Calculated properties

At the the study of a defect (r²SCAN, against HSE06's band edges) level, interstitial Ag in Mg3BN3 (P63/mmc) shows a defect's formation energy in mid-gap, under the growth that favours it of 3.45 eV and a mid-gap cost of interstitial Ag from its element of 3.45 eV.

At the the study of a defect (r²SCAN, against HSE06's band edges) level, an interstitial H atom in Sm₆Ge₂RuS₁₄ (P3, no. 143) shows a defect's formation energy in mid-gap, under the growth that favours it of 1.16 eV.

At the the study of a defect (r²SCAN, against HSE06's band edges) level, a Cu-for-Zn substitution in triclinic ZnMoO₄ shows a defect's formation energy in mid-gap, under the growth that favours it of 0.01 eV.

According to the study of a defect (r²SCAN, against HSE06's band edges, with one trapped carrier's self-interaction removed), Na on Al's site in Ga3AlN4 (Pm) has a defect's formation energy in mid-gap, under the growth that favours it of 4.12 eV.